Calculated properties

orthorhombic Na3Nb5O10 [Amm2, no. 38] by r2SCAN meta-GGA -> density 5.14 g/cm³, cohesive energy 6.10 eV/atom, states at Fermi level 0.30 per eV per atom
cubic LaNi [Fm-3m, no. 225] by r2SCAN meta-GGA -> density 6.78 g/cm³, cohesive energy 4.43 eV/atom, states at Fermi level 0.55 per eV per atom
LiAlS2 [Pmc21] by r2SCAN meta-GGA -> density 2.06 g/cm³, cohesive energy 4.23 eV/atom
tetragonal EuPb [P4/mmm, no. 123] by r2SCAN meta-GGA -> density 9.54 g/cm³, cohesive energy 3.21 eV/atom, states at Fermi level 0.42 per eV per atom
orthorhombic Sc3Co2NiC3 [Ama2, no. 40] by r2SCAN meta-GGA -> density 4.93 g/cm³, energy above competing phases 53 meV/atom, cohesive energy 5.86 eV/atom, states at Fermi level 0.33 per eV per atom
tetragonal ScNbAs2 [I4_1/amd, no. 141] by r2SCAN meta-GGA -> density 6.28 g/cm³, energy above competing phases 228 meV/atom, states at Fermi level 0.53 per eV per atom
NiP2 [Pnnm] by GGA-PBE -> density 4.79 g/cm³, energy above competing phases -32 meV/atom, cohesive energy 4.31 eV/atom, states at Fermi level 0.24 per eV per atom [measured: NiP2 (phase not stated): density = 4.7 g/cm³ (synthesised at 65 kbar)]
monoclinic Eu(OH)Br2 [P2_1/m, no. 11] by r2SCAN meta-GGA -> density 4.99 g/cm³, energy above competing phases -15 meV/atom, cohesive energy 3.89 eV/atom, states at Fermi level 0.35 per eV per atom
tetragonal AgAuCl4 [I-4, no. 82] by optB86b-vdW -> density 4.59 g/cm³, energy above competing phases 38 meV/atom
KBaIrP2 [Cmcm] by GGA-PBE -> density 5.60 g/cm³, cohesive energy 4.02 eV/atom, states at Fermi level 0.25 per eV per atom
rhombohedral Sr2Co17 [R-3m, no. 166] by GGA-PBE -> density 7.73 g/cm³, energy above competing phases 109 meV/atom, cohesive energy 4.55 eV/atom, states at Fermi level 1.06 per eV per atom
GaOCl [Pca21] by r2SCAN+rVV10 -> density 3.44 g/cm³, energy above competing phases 0 meV/atom, cohesive energy 4.20 eV/atom
monoclinic Nb2O3I4 [P2_1/m, no. 11] by r2SCAN+rVV10 -> density 5.33 g/cm³, energy above competing phases 20 meV/atom, cohesive energy 4.74 eV/atom
trigonal RbFe(SeO4)2 [P321, no. 150] by r2SCAN+U -> density 3.66 g/cm³, energy above competing phases 48 meV/atom
Li3Ir [P6/mmm] by r2SCAN meta-GGA -> density 6.54 g/cm³, cohesive energy 3.07 eV/atom, states at Fermi level 0.349 per eV per atom
orthorhombic Li8HgCd3Cl16 [Pmmm, no. 47] by r2SCAN+rVV10 -> density 3.39 g/cm³, energy above competing phases 21 meV/atom, cohesive energy 3.13 eV/atom